DFT results

Compound; Symmetry; Method; Remark; Result
Cu2F5; C2/c; r²SCAN; -; distance to the next valence band of its spin 0.91 eV
Ir2SrB2; Fddd, orthorhombic; r2SCAN + spin-orbit coupling; The undoped crystal's own electrons and holes change the coefficient by 10 μV/K or more up to 10²¹ per cm³ at 300 K, up to 10²¹ at 600 K and up to 10²¹ at 900 K, and the second set's often at heavier doping and lower temperature too. Those values hang on the overlap, and on giving electrons and holes the same relaxation time. r2SCAN can close a real gap. HSE06 gives these bands no gap; "undoped Seebeck coefficient (300 K) 17 μV/K; undoped Seebeck coefficient (600 K) 30 μV/K; undoped Seebeck coefficient (900 K) 33 μV/K"